Calculated properties

With DFT-LDA, we obtain for AuScS2 (R-3m) a cell volume (hexagonal axes, 12 atoms) of 255.7 Å³ and a volume per atom of 21.31 Å³.

Calculations on Ag$_{3}$Al$_{2}$Cu$_{3}$ (Pmm2) with AM05 yield a unit cell volume of 114.5 Å³ and a number of formula units Z of 1.

Calculations on Pt$_{3}$Rh (Fmmm) with MACE-MPA-0 (machine-learned potential) yield a unit cell volume (16 atoms) of 244.6 Å³.

Calculations on Au2PtAl (P4mm) with DFT (r2SCAN) yield a volume of the unit cell (4 atoms) of 64.16 Å³ and a volume per atom of 16.04 Å³.

Calculations on body-centered cubic K with BEEF-vdW yield a volume of the conventional unit cell (2 atoms) of 150.0 Å³.

Calculations on EuNi3 (R-3m) with DFT (PBEsol) yield a cell volume (hexagonal axes, 12 atoms) of 196.2 Å³.

With DFT (PBEsol), we obtain for AuCuPdSn$_{2}$ (P3m1) a cell volume V (Z = 1) of 94.11 Å³.

Calculations on Ir$_{2}$Si (P-62m) with rMS-RPBEl yield a cell volume V of 124.2 Å³ and a number of atoms in the cell of 9.

Calculations on Ca$_{2}$F$_{8}$Zr (I-42m) with DFT (r2SCAN) yield a unit cell volume (22 atoms) of 303.4 Å³ and a volume per atom of 13.79 Å³.

With SevenNet-l3i5 (machine-learned potential), we obtain for TaN (P63/mmc) a cell volume (4 atoms) of 43.16 Å³ and a volume per atom of 10.79 Å³.

Calculations on CuS (Fm-3m) with PBEsol+SOC yield a unit cell volume (8 atoms) of 110.9 Å³.

Calculations on NbO$_{5}$Ta (Cc) with DFT (r2SCAN) yield a cell volume (Z = 4) of 364.6 Å³.